Ni2Y5As in I4/mcm, No. 140
functional: r2SCAN meta-GGA
reflectivity at 450 nm: 44 %
reflectivity at 550 nm: 50 %
reflectivity at 633 nm: 51 %
reflectivity at 650 nm: 51 %

ZnIrRu in I4mm, No. 107
functional: r2SCAN meta-GGA
reflectivity at 450 nm: 61 %
reflectivity at 550 nm: 61 %
reflectivity at 633 nm: 62 %
reflectivity at 650 nm: 62 %

ZnNi3Zr3 in Cmcm, No. 63
functional: r2SCAN meta-GGA
reflectivity at 450 nm: 53 %
reflectivity at 550 nm: 53 %
reflectivity at 633 nm: 57 %
reflectivity at 650 nm: 58 %

Sn3Au4MgBa2 in P-4m2, No. 115
functional: r2SCAN meta-GGA
reflectivity at 450 nm: 51 %
reflectivity at 550 nm: 58 %
reflectivity at 633 nm: 55 %
reflectivity at 650 nm: 54 %

In4Pd2Mg in R-3m, No. 166
functional: r2SCAN meta-GGA
reflectivity at 450 nm: 67 %
reflectivity at 550 nm: 67 %
reflectivity at 633 nm: 80 %
reflectivity at 650 nm: 81 %

Sn3Rh4Sr2As in P-4m2, No. 115
functional: r2SCAN meta-GGA
reflectivity at 450 nm: 45 %
reflectivity at 550 nm: 53 %
reflectivity at 633 nm: 57 %
reflectivity at 650 nm: 59 %

ScTe5 in Cmcm, No. 63
functional: r²SCAN+rVV10
reflectivity at 450 nm: 37 %
reflectivity at 550 nm: 47 %
reflectivity at 633 nm: 52 %
reflectivity at 650 nm: 52 %

delta-TaN in Fm-3m, No. 225
functional: r2SCAN meta-GGA
reflectivity at 450 nm: 91 %
reflectivity at 550 nm: 90 %
reflectivity at 633 nm: 93 %
reflectivity at 650 nm: 94 %

Al2InAg4 in P3m1, No. 156
functional: r2SCAN meta-GGA
reflectivity at 450 nm: 77 %
reflectivity at 550 nm: 76 %
reflectivity at 633 nm: 74 %
reflectivity at 650 nm: 74 %

BaIr2B2 in Fddd
functional: r2SCAN meta-GGA
reflectivity at 450 nm: 46 %
reflectivity at 550 nm: 43 %
reflectivity at 633 nm: 39 %
reflectivity at 650 nm: 38 %

Sn2AuIr in P-3m1, No. 164
functional: r2SCAN meta-GGA
reflectivity at 450 nm: 54 %
reflectivity at 550 nm: 56 %
reflectivity at 633 nm: 57 %
reflectivity at 650 nm: 57 %

Ti3Ni4Zn2 in P-3m1
functional: r2SCAN meta-GGA
reflectivity at 450 nm: 56 %
reflectivity at 550 nm: 51 %
reflectivity at 633 nm: 51 %
reflectivity at 650 nm: 50 %

Sr2AlSi3 in Imm2
functional: r2SCAN meta-GGA
reflectivity at 450 nm: 36 %
reflectivity at 550 nm: 39 %
reflectivity at 633 nm: 42 %
reflectivity at 650 nm: 44 %

Al2Ti4ON in P-3m1, No. 164
functional: r2SCAN meta-GGA
reflectivity at 450 nm: 50 %
reflectivity at 550 nm: 52 %
reflectivity at 633 nm: 53 %
reflectivity at 650 nm: 54 %

IrLaCaGe2 in C2/m, No. 12
functional: r2SCAN meta-GGA
reflectivity at 450 nm: 44 %
reflectivity at 550 nm: 41 %
reflectivity at 633 nm: 44 %
reflectivity at 650 nm: 45 %

Ag3Ca7N2 in Cmmm, No. 65
functional: r2SCAN meta-GGA
reflectivity at 450 nm: 37 %
reflectivity at 550 nm: 32 %
reflectivity at 633 nm: 26 %
reflectivity at 650 nm: 26 %

Pd2Ta3 in I4/mmm, No. 139
functional: r2SCAN meta-GGA
reflectivity at 450 nm: 52 %
reflectivity at 550 nm: 50 %
reflectivity at 633 nm: 53 %
reflectivity at 650 nm: 53 %

TiSbSe4 in C2/m, No. 12
functional: r²SCAN+rVV10
reflectivity at 450 nm: 32 %
reflectivity at 550 nm: 32 %
reflectivity at 633 nm: 33 %
reflectivity at 650 nm: 33 %

TiHfC in P3m1, No. 156
functional: r2SCAN meta-GGA
reflectivity at 450 nm: 39 %
reflectivity at 550 nm: 32 %
reflectivity at 633 nm: 44 %
reflectivity at 650 nm: 46 %

Sn6V6Y in P6/mmm, No. 191
functional: r2SCAN meta-GGA
reflectivity at 450 nm: 42 %
reflectivity at 550 nm: 45 %
reflectivity at 633 nm: 47 %
reflectivity at 650 nm: 48 %

PdIrMg2 in P4/mmm, No. 123
functional: r2SCAN meta-GGA
reflectivity at 450 nm: 52 %
reflectivity at 550 nm: 64 %
reflectivity at 633 nm: 67 %
reflectivity at 650 nm: 65 %

Ga3InMg12 in P4/mmm, No. 123
functional: r2SCAN meta-GGA
reflectivity at 450 nm: 80 %
reflectivity at 550 nm: 80 %
reflectivity at 633 nm: 83 %
reflectivity at 650 nm: 83 %

Cu4AlSi in Cmcm
functional: r2SCAN meta-GGA
reflectivity at 450 nm: 56 %
reflectivity at 550 nm: 63 %
reflectivity at 633 nm: 61 %
reflectivity at 650 nm: 62 %

GaAu6Ba2Ge in Immm, No. 71
functional: r2SCAN meta-GGA
reflectivity at 450 nm: 40 %
reflectivity at 550 nm: 50 %
reflectivity at 633 nm: 56 %
reflectivity at 650 nm: 56 %